DFT results

Formula & Space group & System & Functional & Remark & Result \\
\hline
Ir$_{5}$Ni & Cmmm & constrained to the Ir$_{5}$Pt lattice & r2SCAN & - & average DOS within approximately ±0.2 eV of the Fermi level 1.332 states/eV per atom \\
Ba3Pd4Zn4 & I-43m & (100) surface, 7.9 Å film & LDA & - & average DOS within approximately ±0.2 eV of the Fermi level 0.494 states/eV per atom \\
Sc5RuPd4 & P4/mmm & - & vdW-DF-C09 & - & average DOS within approximately ±0.2 eV of the Fermi level 0.521 states/eV per atom \\
Fe$_{4}$CoPd$_{2}$Ni & P4mm & (110) face, t$_{film}$ = 5.6 Å & r2SCAN & - & average DOS within approximately ±0.2 eV of the Fermi level 0.628 states/eV per atom; spin polarization P close to the Fermi level -55.22 %; maximum atom-resolved spin moment 3.379 Bohr magnetons \\
Zn$_{2}$LaAuTe$_{4}$ & P2/m & at 2 GPa & r2SCAN & doubtful: the cell's symmetry or starting geometry may have kept it from a lower structure & average DOS within approximately ±0.2 eV of the Fermi level 0.174 states/eV per atom \\
PdNi$_{2}$Al & P4/mmm & -1.5% uniaxial strain parallel to [001] & LDA & - & average DOS within approximately ±0.2 eV of the Fermi level 1.052 states/eV per atom; average Fermi velocity 2.418 10⁵ m/s; spin polarization P close to the Fermi level -19.66 %; maximum atom-resolved spin moment 0.202 Bohr magnetons \\
Zr$_{6}$BSi$_{2}$ & P$\bar{6}$2m & constrained to the Ti$_{6}$BSi$_{2}$ lattice & HSE06 & - & average DOS within approximately ±0.2 eV of the Fermi level 0.662 states/eV per atom \\
Ni$_{2}$CuAl$_{3}$ & P$\bar{3}$m1 & - & LDA & - & average DOS within approximately ±0.2 eV of the Fermi level 0.248 states/eV per atom \\
C40 TaGe$_{2}$ & P6$_{4}$22 & - & optB88-vdW & - & average DOS within approximately ±0.2 eV of the Fermi level 0.370 states/eV per atom \\
CaRhZn & Imma & - & N12 & - & average DOS within approximately ±0.2 eV of the Fermi level 0.508 states/eV per atom \\
InAl$_{3}$N$_{3}$As & Pm & - & r2SCAN & - & average DOS within approximately ±0.2 eV of the Fermi level 0.048 states/eV per atom \\
ScAgZnAl & F-43m & - & WC & - & average DOS within approximately ±0.2 eV of the Fermi level 0.311 states/eV per atom; average Fermi velocity 7.776 10⁵ m/s \\
Zr$_{3}$NbTi$_{2}$Ge$_{4}$ & Amm2 & - & r2SCAN & - & average DOS within approximately ±0.2 eV of the Fermi level 0.745 states/eV per atom \\
PuPt & R-3m & - & r2SCAN & not the ground state & average DOS within approximately ±0.2 eV of the Fermi level 1.055 states/eV per atom; average Fermi velocity 4.103 10⁵ m/s; spin polarization P close to the Fermi level 22.93 %; maximum atom-resolved spin moment 5.099 Bohr magnetons; energy difference ΔE with respect to the Cmcm phase 645.2 meV per atom \\
Au$_{6}$InSn & Cmmm & - & AM05 & - & average DOS within approximately ±0.2 eV of the Fermi level 0.372 states/eV per atom \\
SnMoSe$_{4}$ & Cm & - & MVS & - & average DOS within approximately ±0.2 eV of the Fermi level 0.378 states/eV per atom \\
CaScZn$_{4}$ & F$\bar{4}$3m & constrained to the CaYZn$_{4}$ lattice & TPSS & - & average DOS within approximately ±0.2 eV of the Fermi level 0.535 states/eV per atom \\
SnCdS$_{2}$ & P3m1 & constrained to the SnHgS$_{2}$ lattice & PBEsol & - & average DOS within approximately ±0.2 eV of the Fermi level 0.204 states/eV per atom \\
Au2Cu8Si & - & (100) film, about 13 Å thick (on the ordered crystal's own axes), with Li for the outermost Au & PBEsol & - & average DOS within approximately ±0.2 eV of the Fermi level 0.322 states/eV per atom \\
In2Ga3NSb4 & R3m & - & PBEsol & - & average DOS within approximately ±0.2 eV of the Fermi level 0.224 states/eV per atom \\
TiPt$_{2}$Se$_{6}$ & P$\bar{3}$m1 & at 8 GPa & MGGAC & - & average DOS within approximately ±0.2 eV of the Fermi level 0.207 states/eV per atom \\
Sc$_{2}$MnCo$_{3}$ & Cmmm & - & r2SCAN & - & average DOS within approximately ±0.2 eV of the Fermi level 0.443 states/eV per atom; spin polarization P close to the Fermi level 21.83 %; maximum atom-resolved spin moment 3.268 Bohr magnetons \\
Rh2Pt5 & C2/m & -1% uniaxial strain along [100] & PBEsol & - & average DOS within approximately ±0.2 eV of the Fermi level 1.798 states/eV per atom; E(ε) − E(0) 1.150 meV per atom; uniaxial stress σ (positive in tension) -2.569 GPa \\
Hf$_{3}$Ru & Pm$\bar{3}$n & - & HSE06 & - & average DOS within approximately ±0.2 eV of the Fermi level 0.870 states/eV per atom \\